First-principles data

Crystal & Space group & System & Theory & Remark & Result \\
\hline
Ta$_8$WN$_{15}$ & #12 & spin polarization neglected & r2SCAN & - & density 10.02 g/cm³; crystal binding energy relative to isolated atoms 7.14 eV/atom \\
NbB2F8 & C2/m & on the lattice of VB2F8 & OFR2 & doubtful: the cells may be in different spin or electronic states, so their differences needn't come from the stated change & calculated band gap E$_g$ 0.00 eV \\
Sr$_2$ZnGe$_2$OS$_6$ & #113 & neutral V$_{\mathrm{Zn}}$, Zn-rich conditions & r2SCAN & - & formation energy E$_f$ 3.99 eV \\
Ag$_2$GaAlSe$_2$S$_2$ & #5 & - & HSE06 & - & ΔE$_f$ -0.72 eV/atom \\
Ga2SeS & R3m & -0.5% uniaxial strain along [1-100] & r²SCAN+D3(BJ) & - & cell volume per atom 22.9 Å³ per atom \\
Np$_2$PH$_2$Te & #164 & - & r2SCAN & - & cell volume per atom 18.1 Å³ per atom \\
CdZn$_5$S$_4$Se$_2$ & #156 & strained +1.12% in shear between [11$\bar{2}$0] and [1$\bar{1}$00] & r²SCAN+D4 & - & calculated band gap E$_g$ 1.32 eV \\
La2TiO5 & Pnma & Al on Ti's site & r²SCAN with HSE06 band edges & - & emission linewidth at 300 K for electron capture by the 0 charge state 0.76 eV \\
magnesium boronitride & #123 & - & HSE06 & - & calculated largest E$_g$ near the Fermi energy 1.192 eV; calculated ε(lowest unoccupied) − ε(highest occupied) 1.192 eV \\
a-Se$_{51}$As$_{49}$ & - & - & a learned potential & - & density 4.270 g/cm³; number density n 33.404 atoms/nm³; MCN 2.503 \\
Rb$_2$Li$_2$PaSe$_4$ & #12 & - & r²SCAN+rVV10 & - & E_above_hull 0.0 meV atom⁻¹; crystal binding energy relative to isolated atoms 4.09 eV/atom; density 4.89 g/cm³; heat of formation with spin-orbit effects included -1.585 eV/atom \\
rocksalt yttrium(III) nitride & #225 & - & r2SCAN & without LO-TO splitting & highest Γ-point phonon frequency 197 cm^-1 \\